1. Y2GaSn2 (C2/m): r2SCAN formation energy per atom -0.68 eV atom⁻¹
2. YBiIrO5 (P-1): HSE06+D3 formation energy per atom -1.84 eV atom⁻¹
3. Ba₂N (R3̄m, no. 166): SOGGA formation energy per atom -0.54 eV atom⁻¹
4. Hg₃ZnS₂Se₂ (Cmm2, no. 35): PET-MAD-S 1.6 (machine-learned potential) formation energy per atom -0.40 eV atom⁻¹
5. Sr₈As₅Cl (I4̄, no. 82): r2SCAN+rVV10 formation energy per atom -1.56 eV atom⁻¹
6. MoAu₂Ag (P4/mmm, no. 123): HSE06 (remark: doubtful: it includes the strain energy of another functional's geometry) formation energy per atom 0.20 eV atom⁻¹
7. La8Ga2Sn (C2/m): r2SCAN formation energy per atom -0.44 eV atom⁻¹
8. Cs6Po2O (P-3m1): r2SCAN+rVV10 formation energy per atom -1.21 eV atom⁻¹
9. SrCuMg(PO4)2 (P-1): r2SCAN formation energy per atom -2.57 eV atom⁻¹
10. Sr₃Ga₂Al₄ (C2/m, no. 12): r2SCAN formation energy per atom -0.35 eV atom⁻¹
11. Rh₂Ni₄In₂BC (I4/mmm, no. 139): PBEsol formation energy per atom -0.20 eV atom⁻¹
12. Na₂LiLu₃Rh₃Sb₃ (Imm2, no. 44): r2SCAN formation energy per atom -0.73 eV atom⁻¹
13. Cu₃As₀.₇₅Sb₀.₂₅Se₄ (I4̄2m, no. 121), randomly mixed alloy: r2SCAN formation energy per atom -0.20 eV atom⁻¹
14. MnS₂ (P2₁/m, no. 11): r2SCAN+rVV10 formation energy per atom -0.80 eV atom⁻¹ [experiment: MnS2 (hauerite, Pa-3): formation enthalpy -223.8 kJ/mol (298 K)]
15. MnF₂ (Pa3̄, no. 205): r2SCAN+U formation energy per atom -2.94 eV atom⁻¹ [experiment: MnF2 (P42/mnm): formation enthalpy -794.96 kJ/mol (298 K)]
16. Ra₃SrCa₂Mo₂O₁₂ (P4̄m2, no. 115): r2SCAN formation energy per atom -2.88 eV atom⁻¹